Simulation summary

According to hybrid DFT (HSE06), CaZnP (C2/m) (+3% uniaxial strain along [010]) has a lowest zone-center optical phonon frequency (negative if imaginary) of 122.4 1/cm.
According to DFT (r2SCAN), a (201̄) slab of monoclinic TaTi₅C₅ (No. 12) (outermost layer Ti, subsurface TaC₃) has an electron work function of 3.8 eV.
According to r2SCAN+rVV10, a (103) slab of orthorhombic Sc₂Te₃ (No. 70) (outermost layer Sc₂Te₃, subsurface Sc₂Te₃) has a calculated surface bandgap Eg of 0.24 eV.
According to DFT (r2SCAN), a random alloy of La₂Sn₀.₇Zr₁.₃O₇ (No. 227) has a ΔEf of -3.5 eV per atom.
At the r2SCAN+rVV10 level, triclinic C₉H₁₁Cl₃N₂O₅ (No. 2) shows an E_hull of 343 meV atom⁻¹, an atomization energy per atom of 4.47 eV per atom and a calculated density of 1.73 g/cc.
According to DFT (r2SCAN), orthorhombic Al₂Ti (No. 65) ((100) biaxial strain, ε∥ = -3%, ε⊥ = 0) (remark: without LO-TO splitting) has a maximum zone-center phonon frequency (no LO-TO splitting) of 402 1/cm.
According to r2SCAN+rVV10, trigonal NbTa₂Te₄Se₂ (No. 156) has a number of 5p electrons per tellurium atom in filled states of 4.2, an occupied Te 5p band centre relative to EF of -2.83 eV, a number of 4p electrons per selenium atom in filled states of 4.4 and an occupied Se 4p band centre relative to EF of -3.10 eV.
According to r2SCAN+rVV10, orthorhombic PbSr₃Se₄ (No. 47) has an E_hull of 6 meV atom⁻¹, an atomization energy per atom of 4.42 eV per atom, a calculated density of 5.42 g/cc and a ΔEf with SOC of -1.924 eV per atom.
According to PBEsol+U, NaY2OsO6 (P21/c) has a highest polar LO phonon frequency of 700 1/cm.
At the DFT (r2SCAN) level, tetragonal PdSbO₄ (No. 109) shows a shear modulus G of 66.6 GPa, a Young's modulus of 179 GPa, a transverse contraction ratio of 0.35, a calculated density of 6.99 g/cc and a bulk modulus (K) of 190 GPa.
At the DFT (r2SCAN) level, tetragonal ZnNi₅Mg₂B₂ (No. 127) shows an optical dielectric constant (real part, 633 nm) of -5.8 and an imaginary relative permittivity (2nk) at 633 nm of 17.
According to hybrid DFT (HSE06), phosphorus on the silicon site (P_Si) in wurtzite-stannite CdCu₂SiSe₄ has a (+1/0) defect level above the top of the valence band of 1.13 eV, a (+1/0) defect level below the bottom of the conduction band of 0.44 eV, a (0/-1) defect level above the top of the valence band of 1.17 eV and a (0/-1) defect level below the bottom of the conduction band of 0.40 eV.